First-principles data

* ZnCdSn2As4 (space group I-4): PBEsol+D3(BJ)+U unit cell volume (16 atoms) 408.8 Å³
* Cu3Sn (space group Immm): r2SCAN meta-GGA unit-cell volume (8 atoms) 112.0 Å³